At the HSE06 level, Ta<sub>2</sub>WFe [No. 123] (treated as non-magnetic) (remark: doubtful: it includes the strain energy of another functional's geometry) shows an energy difference E − E(FM start) of 459.0 meV per Fe atom.

At the r²SCAN level, Cd<sub>3</sub>Y<sub>4</sub>Fe<sub>2</sub> [No. 10] (opposite spins on successive (010) layers) (remark: doubtful: it includes the strain energy of another functional's geometry) shows an energy difference E − E(FM start) of 183.0 meV per Fe atom.